## indium aluminum oxide InAlO<sub>3</sub> [P6<sub>3</sub>/mmc, hexagonal], p-type transport
r²SCAN + SOC results
thermoelectric power at 300 K and a carrier density of 1e+18 cm⁻³: 723 uV/K
thermoelectric power at 300 K and a carrier density of 1e+19 cm⁻³: 525 uV/K
thermoelectric power at 300 K and a carrier density of 1e+20 cm⁻³: 329 uV/K
thermoelectric power at 300 K and a carrier density of 1e+21 cm⁻³: 156 uV/K

## SbS<sub>2</sub> [C2/m, monoclinic], p-type transport
r²SCAN + SOC results
remark: The undoped crystal's own electrons and holes change the coefficient by 10 μV/K or more up to 10¹⁹ per cm³ at 900 K, and the second set's often at heavier doping and lower temperature too. Those values hang on the gap, and on giving electrons and holes the same relaxation time. r2SCAN usually makes a gap too narrow. HSE06 gives these bands a gap of 1.34 eV
thermoelectric power at 300 K and a carrier density of 1e+18 cm⁻³: 582 uV/K
thermoelectric power at 300 K and a carrier density of 1e+19 cm⁻³: 389 uV/K
thermoelectric power at 300 K and a carrier density of 1e+20 cm⁻³: 225 uV/K
thermoelectric power at 300 K and a carrier density of 1e+21 cm⁻³: 99 uV/K

## ZnH<sub>2</sub>Se<sub>2</sub>O<sub>8</sub> [P2<sub>1</sub>/c, monoclinic], electron carriers
r²SCAN + SOC results
thermoelectric power at 300 K and a carrier density of 1e+18 cm⁻³: -414 uV/K
thermoelectric power at 300 K and a carrier density of 1e+19 cm⁻³: -223 uV/K
thermoelectric power at 300 K and a carrier density of 1e+20 cm⁻³: -74 uV/K

## cesium sodium bismuth chloride Cs<sub>2</sub>NaBiCl<sub>6</sub> [Fm-3m, cubic], p-type transport
r²SCAN + SOC results
thermoelectric power at 300 K and a carrier density of 1e+18 cm⁻³: 730 uV/K
thermoelectric power at 300 K and a carrier density of 1e+19 cm⁻³: 531 uV/K
thermoelectric power at 300 K and a carrier density of 1e+20 cm⁻³: 332 uV/K
thermoelectric power at 300 K and a carrier density of 1e+21 cm⁻³: 128 uV/K